First-principles data

Compound, Space group, Method, Energy gain of the lowest magnetic state found (collinear or noncollinear) over the trial's own order [meV per magnetic atom], Stabilisation energy of non-collinear magnetic order at fixed crystal structure [meV per magnetic atom], Noncollinear stabilization energy relative to the most stable collinear configuration [meV per magnetic atom], Noncoplanar stabilization energy relative to the most stable coplanar or collinear spin configuration [meV per magnetic atom], Magnetisation μ₀M with spins free to rotate [T], net magnetic moment per magnetic atom with unconstrained spin directions [μB]
CaCuO2, C2, r²SCAN+U, 0.0, 0.0, 0.0, 0.0, 0.00, 0.00